According to r2SCAN, orthorhombic ScRhAgAu (space group Pmmm) has a Sc 3d contribution to N(E$_{F}$) in states per eV per Sc atom of 0.11, a Rh 4d contribution to N(E$_{F}$) in states per eV per Rh atom of 0.050, an Ag 4d contribution to N(E$_{F}$) in states per eV per Ag atom of 0.026 and an Au 5d contribution to N(E$_{F}$) in states per eV per Au atom of 0.021.

According to r2SCAN, tetragonal Cu$_{5}$Ag$_{2}$ (space group I4/mmm) has a Cu 3d contribution to N(E$_{F}$) in states per eV per Cu atom of 0.093 and an Ag 4d contribution to N(E$_{F}$) in states per eV per Ag atom of 0.043.

At the r2SCAN level, CaPd2Si2 (space group I4/mmm) shows a Ca 3d contribution to N(E$_{F}$) in states per eV per Ca atom of 0.44, a Pd 4d contribution to N(E$_{F}$) in states per eV per Pd atom of 0.37 and a Si 3p contribution to N(E$_{F}$) in states per eV per Si atom of 0.53.

At the r2SCAN level, trigonal PuMgBe$_{2}$H$_{8}$ (space group P$\bar{3}$) shows a Pu 6d contribution to N(E$_{F}$) in states per eV per Pu atom of 0.21, a Pu 5f contribution to N(E$_{F}$) in states per eV per Pu atom of 0.26 and a H 1s contribution to N(E$_{F}$) in states per eV per H atom of 0.004.